When Nb3Ag in P4/mmm, no. 123 is calculated with r2SCAN+rVV10, the unit cell volume is 70.96 Å³, the number of formula units Z is 1 and the volume per atom is 17.74 Å³.
When Na2AgMnCl6 in P21/c is calculated with r2SCAN+U, the volume of the unit cell is 446.0 Å³ and the number of atoms in the cell is 20.
We ran r2SCAN meta-GGA on NaLiSO4 (sodium lithium sulfate) in P212121, no. 19 and found that its volume of the unit cell (28 atoms) is 332.1 Å³ and its volume per atom is 11.86 Å³.
When MgLaAu2Zn2 in C2/m is calculated with GGA-PBEsol, the volume of the unit cell (12 atoms) is 238.8 Å³ and the volume per atom is 19.90 Å³.
When Co2HfSi2 in I4/mmm, no. 139 is calculated with GGA-PBE, the unit cell volume (Z = 2) is 134.5 Å³.
When MnIrSn in F-43m is calculated with r2SCANh, the unit cell volume (Z = 4) is 232.3 Å³.
We ran r2SCAN meta-GGA on pyrochlore holmium dititanate and found that its cell volume V (88 atoms) is 1016 Å³.
We ran GGA-PBEsol on ScSbO3 in R3m, no. 160 and found that its volume of the conventional unit cell (hexagonal axes, Z = 3) is 218.2 Å³.
We ran BEEF-vdW on TaCo3 in P63/mmc, no. 194 and found that its unit cell volume is 96.58 Å³, its number of atoms in the cell is 8 and its volume per atom is 12.07 Å³.
When BaSrCd2Zn2 in P-3m1, no. 164 is calculated with r2SCAN+SOC, the volume of the conventional unit cell (6 atoms) is 175.3 Å³ and the volume per atom is 29.22 Å³.
We ran r2SCAN+rVV10 on K4RuO4 in I4/m, no. 87 and found that its volume of the conventional unit cell is 316.6 Å³, its number of atoms in the cell is 18 and its volume per atom is 17.59 Å³.
We ran r2SCAN meta-GGA on Hf6SnBi2 in P-62c, no. 190 and found that its unit cell volume (18 atoms) is 410.2 Å³.
We ran PET-OMAD-S (machine-learned potential) on Mg4SSeTe2 in Amm2, no. 38 and found that its cell volume V (32 atoms) is 911.7 Å³.
We ran r2SCAN meta-GGA on CaZn2(PO4)2 (calcium zinc phosphate) in P-1, no. 2 and found that its cell volume (26 atoms) is 328.9 Å³.
We ran r2SCAN meta-GGA on LiAsN2 in I-42d, no. 122 and found that its volume of the conventional unit cell is 173.6 Å³, its number of atoms in the cell is 16 and its volume per atom is 10.85 Å³.
We ran GGA-PBE on Cr3Mn3Ni16Si7 in P1, no. 1 and found that its volume of the unit cell (Z = 1) is 339.3 Å³ and its volume per atom is 11.70 Å³.